vertical MoSi2N4/phosphorene heterostructure of monolayers; r2SCAN+rVV10 with HSE06 band edges; electron barrier from phosphorene into MoSi2N4: 0.238 eV
vertical MoSTe/SnS2 heterostructure of monolayers; r2SCAN+rVV10 with HSE06 band edges (remark: unreliable, as it has next to no gap); electron barrier from SnS2 into MoSTe: 1.077 eV